DFT results

Q: What does r²SCAN give for Nd3Co11B4 [P6/mmm]?
A: The site moments without 4f moments (B) is -0.03 μB.